TiNbCo4 in F-43m by DFT-PBE -> cell volume V (Z = 4) 297.7 Å³, volume per atom 12.40 Å³
CoV in P2/m by DFT (r2SCAN) -> cell volume V 68.59 Å³, number of formula units Z 3
NaCaNi4In4 in P-1 by GAM -> volume of the unit cell 215.3 Å³, number of atoms in the cell 10
AsBiCa3 in Pm-3m by PET-OMat-S (machine-learned potential) -> unit cell volume 169.1 Å³, number of formula units Z 1, volume per atom 33.82 Å³
Au2CdPd6Zn3 in I4mm by DFT (r2SCAN) -> unit cell volume 364.6 Å³, number of formula units Z 2
AgAlSSe in Pm by HSE06+D3(BJ) -> unit cell volume (8 atoms) 172.3 Å³
Ag2GaY2 in Cmmm by DFT (r2SCAN) -> cell volume (Z = 2) 222.6 Å³
CaWO4 in I41/a by r2SCAN0 -> cell volume V (24 atoms) 307.7 Å³